Simulation summary

According to r2SCAN, La6Pt4Bi (Cmcm) has a volume of 30.3 Å³/atom. According to r2SCAN+rVV10, Na<sub>2</sub>HgO<sub>2</sub>(001) (I4/mmm) covered by RbCl(100) (Fm-3m), coincidence cell 4 has a work of separation of 0.265 J/m², a shortest distance across of 2.73 Å and an interface dipole of 0.262 eV. According to RPBE, the (20-1) surface of Nd3CuGe3 (C2/m) (remark: on (20−1), next to Nd) has a barrier to splitting gaseous CH4 in RPBE of 1.439 eV, a transition-state energy for splitting CH4 in RPBE of 1.44 eV and an energy of CH4's fragments side by side in RPBE of 0.56 eV. According to r2SCAN with HSE06 band edges, substitutional Br on the Se site in PtNa<sub>2</sub>Se<sub>2</sub> (Cmc2<sub>1</sub>) (Wyckoff site 4a, (x, y, z) = (0, 0.22, 0.5), atomic chemical potentials minimizing the defect formation energy) has a formation energy with Fermi level at valence band top (charge +1) of 0.90 eV, a formation energy with Fermi level at valence band top (charge 0) of 1.92 eV and a formation energy with Fermi level at valence band top (charge -1) of 3.67 eV. According to HSE06, the (010) face of ordered InSe<sub>0.75</sub>S<sub>0.25</sub> (Pmn2<sub>1</sub>) (outermost layer 2 In, subsurface 2 Se, from the bulk band edges) has a surface ionization energy of 5.15 eV. According to r2SCAN, Mg<sub>2</sub>LaP<sub>2</sub> (P-3m1) has a colour CIELAB (L*) of 56, a colour CIELAB (a*) of -1, a colour CIELAB (b*) of -11 and a colour CIELAB (C*) of 11. At the HSE06 level, half-Heusler BiNiLu shows an electronic permittivity of 18.7, a refractive index of 4.32, a birefringence of 0.000, a reflectance below the gap of 0.390 and an electronic polarisability of 13.1 Å³ per formula unit. At the r2SCAN level, Mg3AgGa2Al3 (P-62m) (remark: doubtful: two programs disagree under PBEsol) shows a lattice constant c of 4.128 Å. According to r2SCAN+rVV10 with HSE06 band edges, SrCl<sub>2</sub>(111) (Fm-3m)/Al<sub>2</sub>O<sub>3</sub>(0001) (R-3c) has a valence offset (film less substrate) of -1.19 eV and a conduction offset (film less substrate) of -2.74 eV. At the r2SCAN level, CsRbB<sub>2</sub>F<sub>8</sub> (R-3m) shows an energy above hull of 4 meV/atom, a cohesive energy of 4.99 eV/atom and a density of 3.25 g/cm³. According to r2SCAN+rVV10 with HSE06 band edges, SnSb<sub>2</sub>Te<sub>4</sub>(0001) (R-3m)/BaMg<sub>2</sub>Sb<sub>2</sub>(0001) (P-3m1) has a valence offset (film less substrate) of -0.352 eV and a conduction offset (film less substrate) of -1.30 eV. According to r2SCAN+U, rhombohedral ZrCoF<sub>6</sub> has a field gradient Vzz (Co) of 9.21 ×10²¹ V/m², a field gradient's asymmetry (Co) of 0.00, a quadrupole coupling size (Co) of 93.5 MHz, a highest NQR line (Co) of 20.0 MHz, a field gradient Vzz (Zr) of -0.27 ×10²¹ V/m² and a field gradient's asymmetry (Zr) of 0.00.